Computed values

r²SCAN+D4 predicts that BaSrAl3GaO8 in P3 has an average electron effective mass of 0.41 m_0.

r2SCAN predicts that RbCO2F in P21/m has an average electron effective mass of 0.64 m_0.

r²SCAN+U predicts that BiFeO3 in Pm has an average electron effective mass of 0.41 m_0.

r²SCAN+U gives InVF4 in C2/c an average electron effective mass of 24.00 m_0.

GAM gives C10H2F4O2S in P-1 an average electron effective mass of 1.06 m_0.

vdW-DF-C09 predicts that NaAlPoTe in Ima2 has an average electron effective mass of 0.26 m_0.

LDA gives Rb2CdSnCl6 in R-3 an average electron effective mass of 0.38 m_0.

r²SCAN+D3(BJ) predicts that C6H13ClN2 in Cmc21 has an average electron effective mass of 1.41 m_0.